Computed values

RuInRa₂O₆ [Fm3̄m] was studied in r²SCAN shifted to the HSE06 gap, where its 589 nm absorption coefficient due to k-conserving transitions equals 0.00 per μm and its limiting efficiency of a 0.5-micrometre-thick solar cell based on the direct absorption spectrum equals 8.5 %.
Ti2CuH2 [I4/mmm] was studied in r2SCAN, where its incompressibility equals 145 GPa.
The (101) face of Co₂GdSi₂ [I4/mmm] (terminated by Si over Co) was studied in r2SCAN, where its local magnetic moment of the topmost Gd atoms equals 7.12 μ_B.
HfZr4 [Immm] was studied in PBEsol, where its frequency of the lowest Γ-point optical mode (negative values denote imaginary frequencies) equals 73.72 cm⁻¹.
Within HSE06+BSE, Na₆PO₅Br [F4̄3m] is found to have a lowest direct exciton binding energy of 0.987 eV, a lowest bright exciton energy of 3.005 eV and a real part of the complex refractive index at 589 nm with excitonic effects of 1.729.
Within r2SCAN, Ag₃Na₂F₈ [P1̄] is found to have an n-type DOS effective mass of 10 m_e, an effective DOS Nc (T = 300 K) of 8.4e+20 cm⁻³, an energy of the next same-spin conduction band above the lowest conduction band of 0.01 eV, a hole effective mass of 13 m_e, a m*_DOS,h of 9.8 m_e and a VB effective density of states at room temperature of 7.7e+20 cm⁻³.
BiLiOSe [P4/nmm] ((001) biaxial strain, ε∥ = -2.25%, ε⊥ = 0) was studied in r²SCAN+D3(BJ) (remark: without LO-TO splitting), where its highest-frequency Γ mode without LO–TO splitting equals 509 cm⁻¹.
Ga₄Mn₂Hf [I4/mmm] was studied in r²SCAN + SOC, where its MCA constant equals 1.56 MJ/m³ and its magneto-crystalline anisotropy energy E_MCA equals 0.52 meV per magnetic atom.
C₁₅H₁₃NO [Cc] was studied in r²SCAN+rVV10, where its C11 equals 27.5 GPa, its C12 equals 5.8 GPa, its C13 equals 9.9 GPa, its C22 equals 25.6 GPa, its C23 equals 10.8 GPa and its C33 equals 14.7 GPa.
Within r²SCAN with HSE06 band edges, chlorine substituting for oxygen (ClO) in Be₃SrO₄ [P6̄2c] (Wyckoff position 2d (2/3, 1/3, 0.25), most favorable growth conditions for the defect) is found to have a midgap formation energy of 1.25 eV.
P-type carriers in MgAgAs-type NiErSb was studied in HSE06, where its Seebeck coefficient S at T = 900 K and doping concentration 1e+18 cm⁻³ equals 71 uV/K, its Seebeck coefficient S at T = 900 K and doping concentration 1e+19 cm⁻³ equals 174 uV/K, its Seebeck coefficient S at T = 900 K and doping concentration 1e+20 cm⁻³ equals 196 uV/K and its Seebeck coefficient S at T = 900 K and doping concentration 1e+21 cm⁻³ equals 69 uV/K.
Within r2SCAN, MoV₂O₈ [C2/m] is found to have an average potential for lithium uptake down to 0.05 V of 1.39 V, a gravimetric Li capacity (0.05 V lower cut-off) of 1316 mAh/g and a relative volume change upon reaction with lithium down to 0.05 V of 70 %.